Cu2CaSrSb2 [P-3m1] by r²SCAN → interband absorption edge 1.42 eV, solar absorptivity of the opaque material 56 %, visible light transmittance of a 10 nm film 16 %, bandwidth of hyperbolic dispersion 0.00 eV, average interband dielectric loss factor ε″ over the 800–2500 nm band 0.32
DyH3 [P-3c1] by r²SCAN → interband absorption edge 2.07 eV, solar absorptivity of the opaque material 76 %, visible light transmittance of a 10 nm film 74 %, bandwidth of hyperbolic dispersion 0.00 eV, average interband dielectric loss factor ε″ over the 800–2500 nm band 0.00
RhTaO4 [Cmmm] by r²SCAN → interband absorption edge 1.42 eV, solar absorptivity of the opaque material 75 %, visible light transmittance of a 10 nm film 69 %, bandwidth of hyperbolic dispersion 0.00 eV, average interband dielectric loss factor ε″ over the 800–2500 nm band 0.40
Ga2SrSb2 [R-3m] by r2SCAN+rVV10 → interband absorption edge 0.42 eV, solar absorptivity of the opaque material 58 %, visible light transmittance of a 10 nm film 26 %, bandwidth of hyperbolic dispersion 0.00 eV, average interband dielectric loss factor ε″ over the 800–2500 nm band 2.6